{"compound": "HfV4O6", "space_group": "C2/m", "method": "r²SCAN+U", "unit cell volume (Z = 2) [Å³]": 243.1}
{"compound": "CaAg₄Sb₂", "space_group": "R3̄m, rhombohedral", "method": "DFT (r2SCAN)", "cell volume V (hexagonal axes) [Å³]": 470.0, "number of formula units Z": 3, "volume per atom [Å³]": 22.38}
{"compound": "CaGaP₂O₈", "space_group": "C2/m, monoclinic", "method": "DFT (PBEsol)", "unit cell volume (24 atoms) [Å³]": 287.2}
{"compound": "wurtzite AlP", "space_group": "P6₃mc, hexagonal", "method": "DFT (r2SCAN)", "cell volume (Z = 2) [Å³]": 82.25}
{"compound": "BaPbHf₂O₆", "space_group": "Fm3̄m, cubic", "method": "hybrid DFT (HSE06)", "unit-cell volume [Å³]": 573.3, "number of atoms in the cell": 40}
{"compound": "antifluorite Na2S", "space_group": "Fm-3m", "method": "PBE+D3(BJ)", "unit cell volume (Z = 4) [Å³]": 268.4, "volume per atom [Å³]": 22.36}
{"compound": "Mg3ZrPt4", "space_group": "P4/mmm", "method": "DFT (r2SCAN)", "cell volume V (Z = 1) [Å³]": 129.0}
{"compound": "KRhSe₂", "space_group": "P3̄m1, trigonal", "method": "hybrid DFT (HSE06)", "cell volume V [Å³]": 91.80, "number of formula units Z": 1}